First-principles data

K<sub>5</sub>H<sub>3</sub>F<sub>2</sub> in C2/m, #12 by DFT-r2SCAN → conventional cell volume 414.4 Å³, number of formula units Z 2